compound; symmetry; system; theory; remark; result
orthorhombic AuInSe₂; Fdd2; -; HSE06 hybrid DFT; -; "computed Eg^dir 2.09 eV; mass per unit volume 6.84 g cm⁻³; E_compound − E_competing phases 68 meV atom⁻¹"
LiCa2AgBr6; R3; +4.5% uniaxial strain along [1-100]; PET-OMat-S (machine-learned potential); -; frequency of the lowest Γ-point optical mode (negative values denote imaginary frequencies) 29.57 1/cm
tetragonal PdCrSbO₆; P4₂nm; -; r²SCAN with spin–orbit coupling; -; "magnetocrystalline anisotropy constant -0.23 MJ/m³; E_MAE -0.14 meV per magnetic atom"
ScPtGa; Pnma; -; r²SCAN+rVV10; -; formation enthalpy -1.1 eV/atom
Y3Au2Ga4; C2/m; -; r2SCAN meta-GGA; -; electronic density of states at the Fermi level N(EF) 0.32 per eV per atom
cubic HgHfF₆; Fm3̄m; -; PET-MAD-S 1.6 (machine-learned potential); without LO-TO splitting; top zone-centre optical mode 654 1/cm
orthorhombic ordered Mg₀.₄Cd₀.₂Zn₀.₄Se; Cmc2₁; -; r²SCAN+rVV10; -; total magnetic moment per atom 0.0 μ_B/atom
Pnnm FeAs₂(101)/Fd3̄m ZnGa₂O₄(100) junction; -; -; r²SCAN+rVV10; -; "ideal work of separation (W_sep) 1.73 J/m²; minimum distance across the interface d_min 1.88 angstrom; interface dipole potential -0.55 eV"
monoclinic ZnN₆; C2; (010)-plane biaxial strain: +2.4%, cell clamped out of plane; HSE06+BSE; -; "Eb^exc of the direct-exciton ground state 2.723 eV; photon energy of the first optically allowed exciton resonance 4.121 eV"
orthorhombic NaAgZnF₄; Imma; O_F, Wyck. 8h, x/a = 0, y/b = 0.05, z/c = 0.24; r²SCAN with HSE06 band edges; further charges may be stable; "unpaired electron number in the q = 0 state 1; unpaired electron number in the q = -1 state 0.00"
tetragonal ScTi₂Cu₄; I4/mmm; -; r2SCAN meta-GGA; -; "mean Bader charge on scandium atoms 1.49 e; mean Bader charge on copper atoms -0.75 e"
monoclinic Fe₃Pt₄Cu₂; C2/m; -; r2SCAN meta-GGA; -; "d ln M/d ln V 0.30; hydrostatic bulk modulus 205 GPa"